Computed values

formula	space group	method	calculated offset of the absorption onset above the band gap [eV]	direct absorption onset at α = 10 μm⁻¹ [eV]	coefficient of direct absorption for 589 nm light [per μm]	ideal solar cell efficiency for a 0.5 μm thick absorber with direct absorption only [%]
Rb4Ag2BiSb	Amm2	r2SCAN+rVV10 shifted to the HSE06 gap	0.50	2.28	1.0	18.1
AgSbH2Cl8	C2/m	r2SCAN+rVV10 shifted to the HSE06 gap	0.27	3.97	0.00	8.5